HfSe3 in P2_1/m, monoclinic, (001) plane strained biaxially by -1.5%, remaining dimensions unchanged / rVV10 / electronic density of states near the Fermi level (within about 0.2 eV) 0.145 states/eV per atom / E(ε) − E(0) 4.728 meV atom⁻¹ / avg. in-plane stress (+ = tension) -2.001 GPa
Zr2AlN in R-3m, rhombohedral / HSE06 hybrid DFT / electronic density of states near the Fermi level (within about 0.2 eV) 0.307 states/eV per atom / mean Fermi velocity ⟨vF⟩ 5.672 10⁵ m/s
La6RhSn2 in P-62m, hexagonal, (10-10) slab, 7.3 Å slab / DFT (PBEsol) / electronic density of states near the Fermi level (within about 0.2 eV) 1.184 states/eV per atom
W4Mo3 in R-3m, rhombohedral / r2SCAN meta-GGA / electronic density of states near the Fermi level (within about 0.2 eV) 0.462 states/eV per atom
SrTiSn3 in P6_3/mmc, hexagonal, (11-20) slab, 6.9 Å slab / vdW-DF-cx / electronic density of states near the Fermi level (within about 0.2 eV) 0.968 states/eV per atom
SrRhNiBiSb in P4/nmm, tetragonal / SCAN / electronic density of states near the Fermi level (within about 0.2 eV) 0.669 states/eV per atom
ordered YP0.2As0.8 in Immm, orthorhombic / HSE06 hybrid DFT / electronic density of states near the Fermi level (within about 0.2 eV) 0.056 states/eV per atom
TiPdAu in I4mm, tetragonal, -3% uniaxial deformation along [110] / DFT (PBEsol) / electronic density of states near the Fermi level (within about 0.2 eV) 0.508 states/eV per atom / mean Fermi velocity ⟨vF⟩ 3.710 10⁵ m/s / E(ε) − E(0) 12.48 meV atom⁻¹ / uniaxial tensile stress (negative in compression) -8.166 GPa
NbAlC in P4/nmm, tetragonal / HSE06 hybrid DFT / electronic density of states near the Fermi level (within about 0.2 eV) 0.379 states/eV per atom
ZrGa2In in P4/mmm, tetragonal / DFT-LDA / electronic density of states near the Fermi level (within about 0.2 eV) 0.460 states/eV per atom
Co2Ga3 in P-3m1, trigonal / HSE06 hybrid DFT / electronic density of states near the Fermi level (within about 0.2 eV) 0.599 states/eV per atom / polycrystalline shear modulus in the Voigt-Reuss-Hill approximation 70.60 GPa / VRH Young's modulus 184.4 GPa / elastic stiffness coefficient c11 259.8 GPa / elastic stiffness coefficient c12 118.9 GPa / elastic stiffness coefficient c13 84.63 GPa
Ga4N2PSb in R3m, on the lattice of Al4N2PSb / vdW-DF-C09 / electronic density of states near the Fermi level (within about 0.2 eV) 0.177 states/eV per atom
RhCo6Pt in P4/mmm, -4.5% biaxial strain in the (100) plane / r2SCAN meta-GGA / electronic density of states near the Fermi level (within about 0.2 eV) 0.809 states/eV per atom / spin polarization near EF -60.57 % / largest atomic spin magnetic moment 2.022 Bohr magnetons
Ta2WMoC2 in Pm, monoclinic / DFT-LDA / electronic density of states near the Fermi level (within about 0.2 eV) 0.420 states/eV per atom
HfZrCuZn in P4mm, tetragonal, cell parameters taken from HfZrPdZn / r2SCAN+SOC / electronic density of states near the Fermi level (within about 0.2 eV) 1.073 states/eV per atom / mean Fermi velocity ⟨vF⟩ 2.098 10⁵ m/s
HfSeTe in P3m1, trigonal, external pressure of 3 GPa / rVV10 / electronic density of states near the Fermi level (within about 0.2 eV) 0.258 states/eV per atom